{"formula": "Ge1 Pd1 S1", "sg": "Pca21, orthorhombic", "xc": "HSE06 + SOC", "undoped Seebeck coefficient (a, 300 K) [μV/K]": -332, "undoped Seebeck coefficient (a, 600 K) [μV/K]": -207, "undoped Seebeck coefficient (a, 900 K) [μV/K]": -159, "undoped Seebeck coefficient (b, 300 K) [μV/K]": -116, "undoped Seebeck coefficient (b, 600 K) [μV/K]": -57, "undoped Seebeck coefficient (b, 900 K) [μV/K]": -31}
{"formula": "Bi1 In1 Se2", "sg": "C2/m, monoclinic", "xc": "r2SCAN + SOC", "remark": "The undoped crystal's own electrons and holes change the coefficient by 10 μV/K or more up to 10²⁰ per cm³ at 300 K, up to 10²⁰ at 600 K and up to 10²⁰ at 900 K, and the second set's often at heavier doping and lower temperature too. Those values hang on the overlap, and on giving electrons and holes the same relaxation time. r2SCAN can close a real gap. HSE06 gives these bands no gap", "undoped Seebeck coefficient (300 K) [μV/K]": 21, "undoped Seebeck coefficient (600 K) [μV/K]": 28, "undoped Seebeck coefficient (900 K) [μV/K]": 23}
{"formula": "Ag1 Cu1 Ge1 Te4 Zn1", "sg": "I-4, tetragonal", "xc": "r2SCAN + SOC", "remark": "The undoped crystal's own electrons and holes change the coefficient by 10 μV/K or more up to 10²⁰ per cm³ at 300 K, up to 10²⁰ at 600 K and up to 10²⁰ at 900 K, and the second set's often at heavier doping and lower temperature too. Those values, of which some even have their sign reversed, hang on the overlap, and on giving electrons and holes the same relaxation time. r2SCAN can close a real gap. HSE06 gives these bands a gap of 0.19 eV", "undoped Seebeck coefficient (300 K) [μV/K]": -7, "undoped Seebeck coefficient (600 K) [μV/K]": -12, "undoped Seebeck coefficient (900 K) [μV/K]": -8}
{"formula": "Ga2 Ge1 Se1", "sg": "I-42d, tetragonal", "xc": "HSE06 + SOC", "undoped Seebeck coefficient (a, 900 K) [μV/K]": -467, "undoped Seebeck coefficient (c, 900 K) [μV/K]": -477}
{"formula": "nickel monophosphide (NiP)", "sg": "Pbca, orthorhombic", "xc": "r2SCAN + SOC", "remark": "The undoped crystal's own electrons and holes change the coefficient by 10 μV/K or more up to 10²¹ per cm³ at 300 K, up to 10²¹ at 600 K and up to 10²¹ at 900 K, and the second set's often at heavier doping and lower temperature too. Those values, of which some even have their sign reversed, hang on the overlap, and on giving electrons and holes the same relaxation time. r2SCAN can close a real gap. HSE06 gives these bands no gap", "undoped Seebeck coefficient (a, 300 K) [μV/K]": -21, "undoped Seebeck coefficient (a, 600 K) [μV/K]": -39, "undoped Seebeck coefficient (a, 900 K) [μV/K]": -53, "undoped Seebeck coefficient (b, 300 K) [μV/K]": -1, "undoped Seebeck coefficient (b, 600 K) [μV/K]": 2, "undoped Seebeck coefficient (b, 900 K) [μV/K]": 8}
{"formula": "Ba2 Bi2 O5", "sg": "P4/mmm, tetragonal", "xc": "HSE06 + SOC", "undoped Seebeck coefficient (a, 300 K) [μV/K]": 6, "undoped Seebeck coefficient (a, 600 K) [μV/K]": 14, "undoped Seebeck coefficient (a, 900 K) [μV/K]": 18, "undoped Seebeck coefficient (c, 300 K) [μV/K]": -111, "undoped Seebeck coefficient (c, 600 K) [μV/K]": -167, "undoped Seebeck coefficient (c, 900 K) [μV/K]": -196}
{"formula": "Cd2 P4 Si1 Sn1", "sg": "I-4, tetragonal", "xc": "r2SCAN + SOC", "undoped Seebeck coefficient (a, 900 K) [μV/K]": -446, "undoped Seebeck coefficient (c, 900 K) [μV/K]": -262}
{"formula": "Ag2 Ba2 O2 Se2 Zn1", "sg": "Cmce, orthorhombic", "xc": "r2SCAN + SOC", "undoped Seebeck coefficient (a, 900 K) [μV/K]": -884, "undoped Seebeck coefficient (b, 900 K) [μV/K]": -384, "undoped Seebeck coefficient (c, 900 K) [μV/K]": -382}
{"formula": "CeMg2Si2-type BaPd2As2", "xc": "r2SCAN + SOC", "remark": "The undoped crystal's own electrons and holes change the coefficient by 10 μV/K or more up to 10²¹ per cm³ at 300 K, up to 10²¹ at 600 K and up to 10²¹ at 900 K, and the second set's often at heavier doping and lower temperature too. Those values, of which some even have their sign reversed, hang on the overlap, and on giving electrons and holes the same relaxation time. r2SCAN can close a real gap", "undoped Seebeck coefficient (a, 300 K) [μV/K]": -4, "undoped Seebeck coefficient (a, 600 K) [μV/K]": -9, "undoped Seebeck coefficient (a, 900 K) [μV/K]": -12, "undoped Seebeck coefficient (c, 300 K) [μV/K]": -22, "undoped Seebeck coefficient (c, 600 K) [μV/K]": -27, "undoped Seebeck coefficient (c, 900 K) [μV/K]": -31}
{"formula": "stannous oxide (SnO)", "sg": "Pca21, orthorhombic", "xc": "r2SCAN + SOC", "undoped Seebeck coefficient (a, 900 K) [μV/K]": -539, "undoped Seebeck coefficient (c, 900 K) [μV/K]": -577}
{"formula": "Ga2 Se1 Si1", "sg": "I-42d, tetragonal", "xc": "r2SCAN + SOC", "undoped Seebeck coefficient (600 K) [μV/K]": -498, "undoped Seebeck coefficient (900 K) [μV/K]": -320}
{"formula": "Ag3 Ga2 In1 Se6", "sg": "I-4, tetragonal", "xc": "HSE06 + SOC", "undoped Seebeck coefficient (900 K) [μV/K]": -550}
{"formula": "Au1 N1 Sr2", "sg": "Cmcm, orthorhombic", "xc": "r2SCAN + SOC", "remark": "The undoped crystal's own electrons and holes change the coefficient by 10 μV/K or more up to 10²⁰ per cm³ at 300 K, up to 10²⁰ at 600 K and up to 10²¹ at 900 K, and the second set's often at heavier doping and lower temperature too. Those values, of which some even have their sign reversed, hang on the gap, and on giving electrons and holes the same relaxation time. r2SCAN can close a real gap", "undoped Seebeck coefficient (c, 300 K) [μV/K]": 11, "undoped Seebeck coefficient (c, 600 K) [μV/K]": 36, "undoped Seebeck coefficient (c, 900 K) [μV/K]": 40}
{"formula": "tungsten diselenide (WSe2)", "sg": "P-6m2, hexagonal", "xc": "r2SCAN + SOC", "remark": "The undoped crystal's own electrons and holes change the coefficient by 10 μV/K or more up to 10¹⁸ per cm³ at 900 K, and the second set's often at heavier doping and lower temperature too. Those values hang on the gap, and on giving electrons and holes the same relaxation time. r2SCAN usually makes a gap too narrow. HSE06 gives these bands a gap of 1.46 eV", "undoped Seebeck coefficient (a, 600 K) [μV/K]": -79, "undoped Seebeck coefficient (a, 900 K) [μV/K]": -48}
{"formula": "La3MoN5", "sg": "I4/mcm", "xc": "HSE06 + SOC", "undoped Seebeck coefficient (900 K) [μV/K]": 179}
{"formula": "Bi1 Ca2 Ir1 O8", "sg": "Cmmm, orthorhombic", "xc": "r2SCAN + SOC", "remark": "The undoped crystal's own electrons and holes change the coefficient by 10 μV/K or more up to 10¹⁹ per cm³ at 600 K and up to 10²⁰ at 900 K, and the second set's often at heavier doping and lower temperature too. Those values hang on the gap, and on giving electrons and holes the same relaxation time. r2SCAN usually makes a gap too narrow. HSE06 gives these bands a gap of 1.25 eV", "undoped Seebeck coefficient (c, 300 K) [μV/K]": 352, "undoped Seebeck coefficient (c, 600 K) [μV/K]": 264, "undoped Seebeck coefficient (c, 900 K) [μV/K]": 216}
{"formula": "In2Te2Se", "sg": "I41md", "xc": "r2SCAN + SOC", "undoped Seebeck coefficient (900 K) [μV/K]": 69}
{"formula": "ordered Mg0.125Zn0.875O", "sg": "Cm, monoclinic", "xc": "r2SCAN + SOC", "undoped Seebeck coefficient (best conducting, 900 K) [μV/K]": -666, "undoped Seebeck coefficient (second, 900 K) [μV/K]": -675, "undoped Seebeck coefficient (third, 900 K) [μV/K]": -724}
{"formula": "AgVF6", "sg": "P42/mcm", "xc": "r2SCAN + SOC", "remark": "The undoped crystal's own electrons and holes change the coefficient by 10 μV/K or more up to 10¹⁹ per cm³ at 900 K, and the second set's often at heavier doping and lower temperature too. Those values hang on the gap, and on giving electrons and holes the same relaxation time. r2SCAN usually makes a gap too narrow. HSE06 gives these bands a gap of 2.40 eV; The holes are so heavy that they may hop rather than move in bands, which the calculation assumes", "undoped Seebeck coefficient (a, 600 K) [μV/K]": 891, "undoped Seebeck coefficient (a, 900 K) [μV/K]": 585, "undoped Seebeck coefficient (c, 600 K) [μV/K]": 676, "undoped Seebeck coefficient (c, 900 K) [μV/K]": 458}
{"formula": "Bi1 Ga1 Rh2 S6", "sg": "P21/m, monoclinic", "xc": "r2SCAN + SOC", "remark": "The undoped crystal's own electrons and holes change the coefficient by 10 μV/K or more up to 10¹⁸ per cm³ at 600 K and up to 10¹⁹ at 900 K, and the second set's often at heavier doping and lower temperature too. Those values hang on the gap, and on giving electrons and holes the same relaxation time. r2SCAN usually makes a gap too narrow. HSE06 gives these bands a gap of 1.55 eV", "undoped Seebeck coefficient (best conducting, 600 K) [μV/K]": -306, "undoped Seebeck coefficient (best conducting, 900 K) [μV/K]": -148, "undoped Seebeck coefficient (second, 600 K) [μV/K]": 78, "undoped Seebeck coefficient (second, 900 K) [μV/K]": 48, "undoped Seebeck coefficient (third, 600 K) [μV/K]": 164, "undoped Seebeck coefficient (third, 900 K) [μV/K]": 2}
{"formula": "Be1 Cu2 Ge1 Te4", "sg": "I-4, tetragonal", "xc": "HSE06 + SOC", "undoped Seebeck coefficient (300 K) [μV/K]": -148, "undoped Seebeck coefficient (600 K) [μV/K]": -79, "undoped Seebeck coefficient (900 K) [μV/K]": -30}
{"formula": "Cd1 Ga1 Sb1 Te1", "sg": "R3m, rhombohedral", "xc": "r2SCAN + SOC", "remark": "The undoped crystal's own electrons and holes change the coefficient by 10 μV/K or more up to 10¹⁸ per cm³ at 300 K, up to 10¹⁹ at 600 K and up to 10¹⁹ at 900 K, and the second set's often at heavier doping and lower temperature too. Those values, of which some even have their sign reversed, hang on the gap, and on giving electrons and holes the same relaxation time. r2SCAN usually makes a gap too narrow. HSE06 gives these bands a gap of 0.41 eV", "undoped Seebeck coefficient (a, 300 K) [μV/K]": -152, "undoped Seebeck coefficient (a, 600 K) [μV/K]": -121, "undoped Seebeck coefficient (a, 900 K) [μV/K]": -120, "undoped Seebeck coefficient (c, 300 K) [μV/K]": -192, "undoped Seebeck coefficient (c, 600 K) [μV/K]": -89, "undoped Seebeck coefficient (c, 900 K) [μV/K]": -24}
{"formula": "Os1 Si1 Zr1", "sg": "Pnma, orthorhombic", "xc": "HSE06 + SOC", "undoped Seebeck coefficient (c, 300 K) [μV/K]": 150, "undoped Seebeck coefficient (c, 600 K) [μV/K]": 91, "undoped Seebeck coefficient (c, 900 K) [μV/K]": 22}
{"formula": "BeCdSn2As4", "sg": "I-42m", "xc": "HSE06 + SOC", "undoped Seebeck coefficient (300 K) [μV/K]": -564, "undoped Seebeck coefficient (600 K) [μV/K]": -335, "undoped Seebeck coefficient (900 K) [μV/K]": -233}